r²SCAN with HSE06 band edges run on ilmenite-type CuVO3 in R-3, O vacancy (remark: further charges may be stable) finished: trap level Et − Ev (2+/+) = 0.88 eV, trap depth Ec − Et (2+/+) = 0.57 eV